DFT results

We ran r²SCAN on rhombohedral MgCd4Se2Te3 (R3m) and found that its cell parameter a is 4.507 Å, its c is 55.11 Å, its mass density is 5.215 g/cc and its average distance from each atom to its closest neighbor is 2.730 Å.

We ran r²SCAN on tetragonal La-Au-Ga-Sn compound La2Au4GaSn3 (P-4m2) and found that its PDOS(EF) of tin 5p orbitals per eV per atom of Sn is 0.32.

We ran Eliashberg theory (on r²SCAN's linear response, with PBEsol's spin-orbit correction) on YSnGe (Cmcm) and found that its γ (r2SCAN, with SOC correction if any) is 4.31 mJ/(mol K²), its anisotropic Eliashberg Tc (r2SCAN, with any spin-orbit correction) is 0.8 K, its electron-phonon interaction constant λ is 0.47, its isotropic Eliashberg Tc is 0.7 K, its clean-limit λL (r2SCAN, SOC-corrected where applicable) is 46 nm and its coherence length ξ of the defect-free superconductor from r2SCAN, with any correction for spin-orbit interaction is 1007 nm.

When Br_S in tetragonal SrS2 (strontium disulfide) (I4/mcm) is calculated with r²SCAN with HSE06 band edges, the zero-phonon energy for electron capture at a centre of charge 0 is 1.35 eV, the relaxation energy for electron capture in charge state 0 is 0.67 eV, the mean energy of the phonons coupled to electron capture by a center of charge 0 is 25 meV, the lower bound to the Huang-Rhys S factor for electron capture at a centre in charge state 0 is 26.5, the classical CC-diagram barrier to nonradiative electron trapping by a defect of charge 0 is 0.17 eV and the PL peak position for radiative electron capture by the 0 charge state is 0.68 eV.

We ran HSE06 + spin-orbit coupling on electrons in triclinic Cd2P2O7 (cadmium diphosphate) (P-1) and found that its highest power factor normalised by the relaxation time at room temperature is 2.8 ×10¹⁰ W/(m K² s), its highest power factor normalised by the relaxation time at 600 K is 7.6 ×10¹⁰ W/(m K² s) and its highest power factor normalised by the relaxation time at 900 K is 14 ×10¹⁰ W/(m K² s).

When triclinic C14H12Cl2O2 (P-1) is calculated with r²SCAN+rVV10, the elastic constant C24 is 0.3 GPa, the elastic constant C25 is -0.3 GPa, the elastic constant C26 is 7.4 GPa, the elastic constant C34 is 1.1 GPa, the elastic constant C35 is 0.0 GPa and the elastic constant C36 is 2.4 GPa.

When monoclinic iridium vanadium telluride (IrVTe4) (Cm) is calculated with r²SCAN+rVV10, the layer height h from lowest to highest nucleus is 3.73 Å, the interlayer distance in the bulk crystal is 6.28 Å and the closest interlayer contact distance is 3.70 Å.

When the (100) surface of Zn5Se2Te3 (Imm2) (6.3 Å film) is calculated with HSE12+SOC, the calculated smallest valence-to-conduction band gap at the same k-point is 2.877 eV.